* HgAu2SiTe4 (P-4): r2SCAN+rVV10 volume of the conventional unit cell 243.7 Å³, number of formula units Z 1
* tetragonal AgLaSe (No. 129): PET-MAD-S 1.6 (machine-learned potential) volume of the conventional unit cell 176.0 Å³, number of formula units Z 2
* chalcopyrite GaAgSe2 (No. 122): DFT (r2SCAN) volume of the conventional unit cell (16 atoms) 397.9 Å³
* antiperovskite Ca3SbN: DFT (r2SCAN) volume of the conventional unit cell 113.8 Å³, number of formula units Z 1
* trigonal Al2Ga3ScN6 (No. 156): DFT-PBE volume of the conventional unit cell (Z = 1) 143.2 Å³, volume per atom 11.93 Å³
* Ru2SiGe3 (P3m1): PET-OMat-S (machine-learned potential) volume of the conventional unit cell 103.5 Å³, number of formula units Z 1, volume per atom 17.25 Å³
* orthorhombic SnBaS3 (No. 62): DFT-PBEsol volume of the conventional unit cell (20 atoms) 478.0 Å³, volume per atom 23.90 Å³
* tetragonal TcKAs (No. 129): DFT (r2SCAN) volume of the conventional unit cell 174.5 Å³, number of formula units Z 2
* orthorhombic In2Ge2Ga2Te5Se (No. 38): HISS volume of the conventional unit cell 654.5 Å³, number of formula units Z 2, volume per atom 27.27 Å³
* monoclinic Al4Tl2Te9 (No. 12): r2SCAN+rVV10 volume of the conventional unit cell (30 atoms) 950.7 Å³
* NH4Zn(NH3)PO4 (P21/c): r2SCAN+rVV10 volume of the conventional unit cell (60 atoms) 513.6 Å³
* LaScN2 (P4/nmm): hybrid DFT (HSE06) volume of the conventional unit cell 124.4 Å³, number of atoms in the cell 8, volume per atom 15.55 Å³
* RuCuAl2 (P4/mmm): DFT-PBEsol volume of the conventional unit cell (Z = 1) 52.20 Å³
* tetragonal MoKCs2BrCl5 (No. 107): BEEF-vdW volume of the conventional unit cell 698.2 Å³, number of formula units Z 2
* hexagonal Al2ScN3 (No. 186): DFT (r2SCAN) volume of the conventional unit cell 140.2 Å³, number of formula units Z 2, volume per atom 11.69 Å³
* orthorhombic ordered RbBaSb0.5P0.5 (No. 35): r2SCAN+rVV10 volume of the conventional unit cell 1095 Å³, number of atoms in the cell 24
* orthorhombic In2GaZnAu4Sr2 (No. 21): SOGGA volume of the conventional unit cell (20 atoms) 447.4 Å³, volume per atom 22.37 Å³
* hexagonal MoZrN2 (No. 174): DFT (r2SCAN) volume of the conventional unit cell (Z = 3) 141.0 Å³, volume per atom 11.75 Å³
* brownmillerite Sr2In2O5 (Ima2): DFT-PBEsol volume of the conventional unit cell (Z = 4) 558.0 Å³
* rhombohedral HfSi2C3 (No. 160): DFT-PBE volume of the conventional unit cell (hexagonal axes) 209.9 Å³, number of formula units Z 3, volume per atom 11.66 Å³
* triclinic AuBi7K24Cl48 (No. 2): HSEsol volume of the conventional unit cell 2411 Å³, number of formula units Z 1
* Ti3Mn3Ir2RhSn3 (Imm2): r2SCAN+rVV10 volume of the conventional unit cell (24 atoms) 352.2 Å³, volume per atom 14.68 Å³
* orthorhombic Rh3Ru (No. 65): vdW-DF2 volume of the conventional unit cell (Z = 2) 122.7 Å³
* orthorhombic In2CuAg5 (No. 25): SevenNet-0 (machine-learned potential) volume of the conventional unit cell 145.8 Å³, number of atoms in the cell 8